Q: What does r²SCAN give for B4CoFe3Y in P21/m (NSP calculation)?
A: The density is 6.92 g/cm³, the cohesive energy is 5.59 eV/atom and the states at Fermi level is 0.202 per eV per atom.

Q: What does r²SCAN give for B2GeO5 in Pna21?
A: The density is 2.89 g/cm³, the energy above competing phases is 44 meV/atom and the cohesive energy is 6.04 eV/atom.